DFT results

SiO2 (001) [P4_12_12]/Lu2O3 (100) [Ia-3] interface by r2SCAN+rVV10 => shortest nearest-neighbour distance across the interface 1.57 angstrom
BaSrTi2O6 (Pmm2), 1 + 1 superlattice by r2SCAN meta-GGA => mean atomic volume 12.5 Å^3/atom
rubidium potassium chromium chloride (Rb3K3CrCl8) (C2/m) by HSE06 hybrid DFT => max. abs. magnetic moment per Cr atom (within atomic spheres) 3.51 μB
barium lanthanum silver oxide (BaLaAgO3) (P2_1/m) by r2SCAN shifted to the HSE06 gap => photon energy at which the direct absorption coefficient reaches 1 μm⁻¹ 4.17 eV, calculated E_onset − Eg 0.09 eV, photon energy at which the direct absorption coefficient reaches 10 μm⁻¹ 4.34 eV, direct optical absorption coefficient α at λ = 589 nm 0.00 per μm, ideal solar cell efficiency for a 0.5 μm thick absorber with direct absorption only 0.0 %
Mn3Ge2 (R-3m) by r2SCAN meta-GGA => ρ 6.83 g cm⁻³, energy relative to competing phases 64 meV/atom, crystal binding energy relative to isolated atoms 3.61 eV atom⁻¹, electronic DOS g(EF) 0.41 per eV per atom
Ga2Se4Te (I4/m), CB electrons by HSE06 + SOC => absolute Seebeck coefficient S(T = 900 K) at doping level N = 1e+18 cm⁻³ -688 μV/K, absolute Seebeck coefficient S(T = 900 K) at doping level N = 1e+19 cm⁻³ -490 μV/K, absolute Seebeck coefficient S(T = 900 K) at doping level N = 1e+20 cm⁻³ -298 μV/K, absolute Seebeck coefficient S(T = 900 K) at doping level N = 1e+21 cm⁻³ -133 μV/K
La3Ni3Cu intermetallic (Cmcm) by r2SCAN meta-GGA => g(EF) 0.70 per eV per atom
calcium copper fluoride (Ca2CuF6) (Cmce) by r2SCAN meta-GGA => formation energy per atom -3.45 eV atom⁻¹